## HgSc₂SiO₆ (space group P-1)
r2SCAN+rVV10 results
unit cell volume: 239.0 Å³
number of formula units Z: 2

## ZnInGaO₄ (space group R3m)
r2SCAN+rVV10 results
unit cell volume (hexagonal axes): 242.6 Å³
number of atoms in the cell: 21

## SiO₂ (space group P2₁3)
r2SCAN+rVV10 results
unit cell volume: 339.4 Å³
number of formula units Z: 8
volume per atom: 14.14 Å³

## TaTi₄C₅ (space group I4/m)
r²SCAN results
unit cell volume: 206.9 Å³
number of formula units Z: 2
volume per atom: 10.35 Å³

## Mg₃Ni₄O₈ (space group R-3m)
r2SCAN+U results
unit cell volume (hexagonal axes, Z = 3): 431.6 Å³

## As₄Te₃S₃ (space group P2₁/m)
r2SCAN+rVV10 results
unit cell volume: 509.4 Å³
number of formula units Z: 2

## Sn₂S₃Se (space group R-3m)
LDA results
unit cell volume (hexagonal axes): 833.1 Å³
number of formula units Z: 6
volume per atom: 23.14 Å³

## Ti₂SiAsTe₂ (space group P-4m2)
rVV10 results
unit cell volume: 130.8 Å³
number of formula units Z: 1
volume per atom: 21.81 Å³

## La₂Ni₃Au₄ (space group Fmmm)
GGA-PBEsol results
unit cell volume (Z = 4): 639.0 Å³
volume per atom: 17.75 Å³

## In₂Al₂P₃Sb (space group Cmm2)
GGA-PBE results
unit cell volume: 413.1 Å³
number of formula units Z: 2

## Pt₃Ag (space group Cmmm)
MACE-MPA-0 (machine-learned potential) results
unit cell volume: 127.1 Å³
number of formula units Z: 2

## In₄AlAs₅ (space group Cm)
GGA-PBEsol results
unit cell volume: 541.0 Å³
number of formula units Z: 2
volume per atom: 27.05 Å³

## AgGaSiSe4 (space group I-4)
r2SCAN+rVV10 results
unit cell volume: 338.8 Å³
number of atoms in the cell: 14

## PtAu (space group P-3m1)
r²SCAN results
unit cell volume: 65.57 Å³
number of atoms in the cell: 4
volume per atom: 16.39 Å³

## W₄Se₇Te (space group Cm)
PBE+D3(BJ) results
unit cell volume: 490.6 Å³
number of atoms in the cell: 24

## In₃Sb₃SeS₈ (space group Cm)
PBE+D3 results
unit cell volume (30 atoms): 722.7 Å³
volume per atom: 24.09 Å³

## Ag (space group I4/mmm)
GGA-PBE results
unit cell volume (2 atoms): 35.95 Å³
volume per atom: 17.97 Å³

## SrInClBr2 (space group P21/m)
GGA-PBEsol results
unit cell volume: 323.7 Å³
number of formula units Z: 2
volume per atom: 32.37 Å³

## Mg₂Ga (space group P6₃/mmc)
r²SCAN results
unit cell volume (6 atoms): 121.6 Å³

## face-centered cubic Ni
vdW-DF3-opt2 results
unit cell volume: 42.56 Å³
number of atoms in the cell: 4

## FeSb (space group Cmcm)
PET-OMat-S (machine-learned potential) results
unit cell volume: 139.8 Å³
number of formula units Z: 4

## Rb₂Zn₃(SeO₃)₄ (space group P2₁/c)
GGA-PBEsol results
unit cell volume: 1473 Å³
number of formula units Z: 4

## V₃Zn₃N (space group Fd-3m)
r²SCAN results
unit cell volume (112 atoms): 1334 Å³
volume per atom: 11.91 Å³

## Tl₃VS₄ (space group I-43m)
r2SCAN+rVV10 results
unit cell volume: 422.4 Å³
number of formula units Z: 2
volume per atom: 26.40 Å³